{"formula": "Cu3AsO4", "sg": "P-43m", "case": "holes", "xc": "r²SCAN + SOC", "remark": "The undoped crystal's own electrons and holes change the coefficient by 10 μV/K or more up to 10²¹ per cm³ at 300 K, up to 10²¹ at 600 K and up to 10²¹ at 900 K, and the second set's often at heavier doping and lower temperature too. Those values, of which some even have their sign reversed, hang on the overlap, and on giving electrons and holes the same relaxation time. r2SCAN can close a real gap. HSE06 gives these bands a gap of 0.36 eV", "absolute Seebeck coefficient S(T = 300 K) at doping level N = 1e+18 cm⁻³ [uV/K]": 7, "absolute Seebeck coefficient S(T = 300 K) at doping level N = 1e+19 cm⁻³ [uV/K]": 7, "absolute Seebeck coefficient S(T = 300 K) at doping level N = 1e+20 cm⁻³ [uV/K]": 8, "absolute Seebeck coefficient S(T = 300 K) at doping level N = 1e+21 cm⁻³ [uV/K]": 13}
{"formula": "SrCa(O2)2", "sg": "C2/m", "case": "holes", "xc": "HSE06 + SOC", "absolute Seebeck coefficient S(T = 300 K) at doping level N = 1e+18 cm⁻³ [uV/K]": 712, "absolute Seebeck coefficient S(T = 300 K) at doping level N = 1e+19 cm⁻³ [uV/K]": 514, "absolute Seebeck coefficient S(T = 300 K) at doping level N = 1e+20 cm⁻³ [uV/K]": 318, "absolute Seebeck coefficient S(T = 300 K) at doping level N = 1e+21 cm⁻³ [uV/K]": 139}
{"formula": "BaH2TeO2F4", "sg": "Pmn2_1", "case": "conduction-band electrons", "xc": "HSE06 + SOC", "absolute Seebeck coefficient S(T = 300 K) at doping level N = 1e+18 cm⁻³ [uV/K]": -756, "absolute Seebeck coefficient S(T = 300 K) at doping level N = 1e+19 cm⁻³ [uV/K]": -558, "absolute Seebeck coefficient S(T = 300 K) at doping level N = 1e+20 cm⁻³ [uV/K]": -361, "absolute Seebeck coefficient S(T = 300 K) at doping level N = 1e+21 cm⁻³ [uV/K]": -164}
{"formula": "strontium phosphide (Sr5P4)", "sg": "Cmce", "case": "p-type carriers", "xc": "HSE06 + SOC", "absolute Seebeck coefficient S(T = 300 K) at doping level N = 1e+18 cm⁻³ [uV/K]": 540, "absolute Seebeck coefficient S(T = 300 K) at doping level N = 1e+19 cm⁻³ [uV/K]": 342, "absolute Seebeck coefficient S(T = 300 K) at doping level N = 1e+20 cm⁻³ [uV/K]": 150, "absolute Seebeck coefficient S(T = 300 K) at doping level N = 1e+21 cm⁻³ [uV/K]": 18}
{"formula": "Bi2Pt2O7", "sg": "Fd-3m", "case": "holes", "xc": "r²SCAN + SOC", "remark": "The undoped crystal's own electrons and holes change the coefficient by 10 μV/K or more up to 10¹⁸ per cm³ at 600 K and up to 10¹⁹ at 900 K, and the second set's often at heavier doping and lower temperature too. Those values hang on the gap, and on giving electrons and holes the same relaxation time. r2SCAN usually makes a gap too narrow. HSE06 gives these bands a gap of 1.83 eV", "absolute Seebeck coefficient S(T = 300 K) at doping level N = 1e+18 cm⁻³ [uV/K]": 522, "absolute Seebeck coefficient S(T = 300 K) at doping level N = 1e+19 cm⁻³ [uV/K]": 326, "absolute Seebeck coefficient S(T = 300 K) at doping level N = 1e+20 cm⁻³ [uV/K]": 148, "absolute Seebeck coefficient S(T = 300 K) at doping level N = 1e+21 cm⁻³ [uV/K]": 40}
{"formula": "indium vanadium oxide (In3VO7)", "sg": "Cmcm", "case": "p-type carriers", "xc": "r²SCAN + SOC", "absolute Seebeck coefficient S(T = 300 K) at doping level N = 1e+18 cm⁻³ [uV/K]": 648, "absolute Seebeck coefficient S(T = 300 K) at doping level N = 1e+19 cm⁻³ [uV/K]": 451, "absolute Seebeck coefficient S(T = 300 K) at doping level N = 1e+20 cm⁻³ [uV/K]": 269, "absolute Seebeck coefficient S(T = 300 K) at doping level N = 1e+21 cm⁻³ [uV/K]": 140}
{"formula": "AlCuGeSe4", "sg": "I-4", "case": "conduction-band electrons", "xc": "HSE06 + SOC", "absolute Seebeck coefficient S(T = 300 K) at doping level N = 1e+18 cm⁻³ [uV/K]": -477, "absolute Seebeck coefficient S(T = 300 K) at doping level N = 1e+19 cm⁻³ [uV/K]": -286, "absolute Seebeck coefficient S(T = 300 K) at doping level N = 1e+20 cm⁻³ [uV/K]": -123, "absolute Seebeck coefficient S(T = 300 K) at doping level N = 1e+21 cm⁻³ [uV/K]": -37}
{"formula": "zinc telluride (ZnTe)", "sg": "P6_3mc", "case": "conduction-band electrons", "xc": "HSE06 + SOC", "absolute Seebeck coefficient S(T = 300 K) at doping level N = 1e+18 cm⁻³ [uV/K]": -227, "absolute Seebeck coefficient S(T = 300 K) at doping level N = 1e+19 cm⁻³ [uV/K]": -81, "absolute Seebeck coefficient S(T = 300 K) at doping level N = 1e+20 cm⁻³ [uV/K]": -56}
{"formula": "Ba2LuBiO6", "sg": "R-3", "case": "electrons", "xc": "HSE06 + SOC", "absolute Seebeck coefficient S(T = 300 K) at doping level N = 1e+18 cm⁻³ [uV/K]": -366, "absolute Seebeck coefficient S(T = 300 K) at doping level N = 1e+19 cm⁻³ [uV/K]": -179, "absolute Seebeck coefficient S(T = 300 K) at doping level N = 1e+20 cm⁻³ [uV/K]": -53}
{"formula": "ordered Hf0.5Ti0.5S3", "sg": "Pm", "case": "conduction-band electrons", "xc": "r²SCAN + SOC", "remark": "The undoped crystal's own electrons and holes change the coefficient by 10 μV/K or more up to 10¹⁹ per cm³ at 900 K, and the second set's often at heavier doping and lower temperature too. Those values hang on the gap, and on giving electrons and holes the same relaxation time. r2SCAN usually makes a gap too narrow. HSE06 gives these bands a gap of 1.46 eV", "absolute Seebeck coefficient S(T = 300 K) at doping level N = 1e+18 cm⁻³ [uV/K]": -557, "absolute Seebeck coefficient S(T = 300 K) at doping level N = 1e+19 cm⁻³ [uV/K]": -360, "absolute Seebeck coefficient S(T = 300 K) at doping level N = 1e+20 cm⁻³ [uV/K]": -172, "absolute Seebeck coefficient S(T = 300 K) at doping level N = 1e+21 cm⁻³ [uV/K]": -45}
{"formula": "Ga4CdP4S", "sg": "R3m", "case": "conduction-band electrons", "xc": "r²SCAN + SOC", "absolute Seebeck coefficient S(T = 300 K) at doping level N = 1e+18 cm⁻³ [uV/K]": -522, "absolute Seebeck coefficient S(T = 300 K) at doping level N = 1e+19 cm⁻³ [uV/K]": -328, "absolute Seebeck coefficient S(T = 300 K) at doping level N = 1e+20 cm⁻³ [uV/K]": -158, "absolute Seebeck coefficient S(T = 300 K) at doping level N = 1e+21 cm⁻³ [uV/K]": -44}
{"formula": "CaSr2BaSb2O", "sg": "I4mm", "case": "p-type carriers", "xc": "HSE06 + SOC", "absolute Seebeck coefficient S(T = 300 K) at doping level N = 1e+18 cm⁻³ [uV/K]": 429, "absolute Seebeck coefficient S(T = 300 K) at doping level N = 1e+19 cm⁻³ [uV/K]": 236, "absolute Seebeck coefficient S(T = 300 K) at doping level N = 1e+20 cm⁻³ [uV/K]": 73, "absolute Seebeck coefficient S(T = 300 K) at doping level N = 1e+21 cm⁻³ [uV/K]": 22}
{"formula": "CaSi7N10", "sg": "Pc", "case": "p-type carriers", "xc": "r²SCAN + SOC", "absolute Seebeck coefficient S(T = 300 K) at doping level N = 1e+18 cm⁻³ [uV/K]": 683, "absolute Seebeck coefficient S(T = 300 K) at doping level N = 1e+19 cm⁻³ [uV/K]": 484, "absolute Seebeck coefficient S(T = 300 K) at doping level N = 1e+20 cm⁻³ [uV/K]": 289, "absolute Seebeck coefficient S(T = 300 K) at doping level N = 1e+21 cm⁻³ [uV/K]": 110}
{"formula": "ordered Cd0.5Zn0.5Se0.5S0.5", "sg": "P3m1", "case": "conduction-band electrons", "xc": "r²SCAN + SOC", "absolute Seebeck coefficient S(T = 300 K) at doping level N = 1e+18 cm⁻³ [uV/K]": -248, "absolute Seebeck coefficient S(T = 300 K) at doping level N = 1e+19 cm⁻³ [uV/K]": -90, "absolute Seebeck coefficient S(T = 300 K) at doping level N = 1e+20 cm⁻³ [uV/K]": -24}
{"formula": "silver pyrosulfate (Ag2S2O7)", "sg": "P-1", "case": "p-type carriers", "xc": "r²SCAN + SOC", "remark": "The holes are so heavy that they may hop rather than move in bands, which the calculation assumes", "absolute Seebeck coefficient S(T = 300 K) at doping level N = 1e+18 cm⁻³ [uV/K]": 743, "absolute Seebeck coefficient S(T = 300 K) at doping level N = 1e+19 cm⁻³ [uV/K]": 545, "absolute Seebeck coefficient S(T = 300 K) at doping level N = 1e+20 cm⁻³ [uV/K]": 347, "absolute Seebeck coefficient S(T = 300 K) at doping level N = 1e+21 cm⁻³ [uV/K]": 152}
{"formula": "YSnF7", "sg": "P21/c", "case": "electrons", "xc": "HSE06 + SOC", "absolute Seebeck coefficient S(T = 300 K) at doping level N = 1e+18 cm⁻³ [uV/K]": -458, "absolute Seebeck coefficient S(T = 300 K) at doping level N = 1e+19 cm⁻³ [uV/K]": -263, "absolute Seebeck coefficient S(T = 300 K) at doping level N = 1e+20 cm⁻³ [uV/K]": -100}
{"formula": "stannite copper zinc germanium selenide", "sg": "I-42m", "case": "p-type carriers", "xc": "r²SCAN + SOC", "remark": "The undoped crystal's own electrons and holes change the coefficient by 10 μV/K or more up to 10¹⁹ per cm³ at 300 K, up to 10²⁰ at 600 K and up to 10²⁰ at 900 K, and the second set's often at heavier doping and lower temperature too. Those values, of which some even have their sign reversed, hang on the gap, and on giving electrons and holes the same relaxation time. r2SCAN usually makes a gap too narrow. HSE06 gives these bands a gap of 0.73 eV", "absolute Seebeck coefficient S(T = 300 K) at doping level N = 1e+18 cm⁻³ [uV/K]": 2, "absolute Seebeck coefficient S(T = 300 K) at doping level N = 1e+19 cm⁻³ [uV/K]": 281, "absolute Seebeck coefficient S(T = 300 K) at doping level N = 1e+20 cm⁻³ [uV/K]": 151, "absolute Seebeck coefficient S(T = 300 K) at doping level N = 1e+21 cm⁻³ [uV/K]": 58}
{"formula": "Ruddlesden–Popper TiPrNaO4", "case": "conduction-band electrons", "xc": "HSE06 hybrid DFT", "absolute Seebeck coefficient S(T = 300 K) at doping level N = 1e+18 cm⁻³ [uV/K]": -561, "absolute Seebeck coefficient S(T = 300 K) at doping level N = 1e+19 cm⁻³ [uV/K]": -363, "absolute Seebeck coefficient S(T = 300 K) at doping level N = 1e+20 cm⁻³ [uV/K]": -166, "absolute Seebeck coefficient S(T = 300 K) at doping level N = 1e+21 cm⁻³ [uV/K]": -26}
{"formula": "MgBa3Sb2O9", "sg": "P6_3/mmc", "case": "p-type carriers", "xc": "HSE06 + SOC", "absolute Seebeck coefficient S(T = 300 K) at doping level N = 1e+18 cm⁻³ [uV/K]": 612, "absolute Seebeck coefficient S(T = 300 K) at doping level N = 1e+19 cm⁻³ [uV/K]": 417, "absolute Seebeck coefficient S(T = 300 K) at doping level N = 1e+20 cm⁻³ [uV/K]": 243, "absolute Seebeck coefficient S(T = 300 K) at doping level N = 1e+21 cm⁻³ [uV/K]": 132}
{"formula": "KSnSO4F", "sg": "P-1", "case": "conduction-band electrons", "xc": "HSE06 + SOC", "absolute Seebeck coefficient S(T = 300 K) at doping level N = 1e+18 cm⁻³ [uV/K]": -616, "absolute Seebeck coefficient S(T = 300 K) at doping level N = 1e+19 cm⁻³ [uV/K]": -419, "absolute Seebeck coefficient S(T = 300 K) at doping level N = 1e+20 cm⁻³ [uV/K]": -236, "absolute Seebeck coefficient S(T = 300 K) at doping level N = 1e+21 cm⁻³ [uV/K]": -96}
{"formula": "tetragonal yttrium oxyfluoride", "case": "p-type carriers", "xc": "HSE06 + SOC", "absolute Seebeck coefficient S(T = 300 K) at doping level N = 1e+18 cm⁻³ [uV/K]": 771, "absolute Seebeck coefficient S(T = 300 K) at doping level N = 1e+19 cm⁻³ [uV/K]": 573, "absolute Seebeck coefficient S(T = 300 K) at doping level N = 1e+20 cm⁻³ [uV/K]": 375, "absolute Seebeck coefficient S(T = 300 K) at doping level N = 1e+21 cm⁻³ [uV/K]": 180}
{"formula": "Pb2ZrTiO6", "sg": "Cm", "case": "holes", "xc": "HSE06 + SOC", "absolute Seebeck coefficient S(T = 300 K) at doping level N = 1e+18 cm⁻³ [uV/K]": 442, "absolute Seebeck coefficient S(T = 300 K) at doping level N = 1e+19 cm⁻³ [uV/K]": 248, "absolute Seebeck coefficient S(T = 300 K) at doping level N = 1e+20 cm⁻³ [uV/K]": 87, "absolute Seebeck coefficient S(T = 300 K) at doping level N = 1e+21 cm⁻³ [uV/K]": 54}
{"formula": "zinc hexafluorotitanate (ZnTiF6)", "sg": "R-3", "case": "p-type carriers", "xc": "HSE06 + SOC", "absolute Seebeck coefficient S(T = 300 K) at doping level N = 1e+18 cm⁻³ [uV/K]": 769, "absolute Seebeck coefficient S(T = 300 K) at doping level N = 1e+19 cm⁻³ [uV/K]": 570, "absolute Seebeck coefficient S(T = 300 K) at doping level N = 1e+20 cm⁻³ [uV/K]": 373, "absolute Seebeck coefficient S(T = 300 K) at doping level N = 1e+21 cm⁻³ [uV/K]": 184}
{"formula": "barium yttrium indium sulfide (Ba2YInS5)", "sg": "Cmc2_1", "case": "p-type carriers", "xc": "HSE06 + SOC", "absolute Seebeck coefficient S(T = 300 K) at doping level N = 1e+18 cm⁻³ [uV/K]": 529, "absolute Seebeck coefficient S(T = 300 K) at doping level N = 1e+19 cm⁻³ [uV/K]": 335, "absolute Seebeck coefficient S(T = 300 K) at doping level N = 1e+20 cm⁻³ [uV/K]": 165, "absolute Seebeck coefficient S(T = 300 K) at doping level N = 1e+21 cm⁻³ [uV/K]": 67}